DFT results

r²SCAN run on Sr5Ga4 (C2/m) finished: stiffness matrix element C44 = 23.9 GPa, stiffness matrix element C55 = 18.5 GPa, stiffness matrix element C66 = 22.9 GPa, stiffness matrix element C15 = -4.0 GPa, stiffness matrix element C25 = 5.2 GPa, stiffness matrix element C35 = -14.0 GPa
r²SCAN run on AgBiVO5 (P-1) finished: stiffness matrix element C45 = 12.0 GPa, stiffness matrix element C46 = 3.3 GPa, stiffness matrix element C56 = 3.7 GPa
r²SCAN run on Pd5Ag2Au5 (C2/m) finished: stiffness matrix element C44 = 63.6 GPa, stiffness matrix element C55 = 51.0 GPa, stiffness matrix element C66 = 63.9 GPa, stiffness matrix element C15 = 4.8 GPa, stiffness matrix element C25 = -2.1 GPa, stiffness matrix element C35 = 7.7 GPa
r2SCAN+rVV10 run on CaY6Se8 (Fm-3m) finished: stiffness matrix element C11 = 182 GPa, stiffness matrix element C12 = 20.2 GPa, stiffness matrix element C44 = 29.4 GPa
r²SCAN run on LaIr2GaSi (P4/nmm) finished: stiffness matrix element C11 = 210 GPa, stiffness matrix element C12 = 161 GPa, stiffness matrix element C13 = 125 GPa, stiffness matrix element C33 = 227 GPa, stiffness matrix element C44 = 66.5 GPa, stiffness matrix element C66 = 61.3 GPa
r²SCAN run on U4CoGa12 (Im-3m) finished: stiffness matrix element C11 = 187 GPa, stiffness matrix element C12 = 54.4 GPa, stiffness matrix element C44 = 80.8 GPa
r²SCAN run on Sc12Ni6Au (Im-3) finished: stiffness matrix element C11 = 120 GPa, stiffness matrix element C12 = 64.3 GPa, stiffness matrix element C44 = 28.2 GPa
r²SCAN run on Ag4Ga (I4/m) finished: stiffness matrix element C16 = -15.3 GPa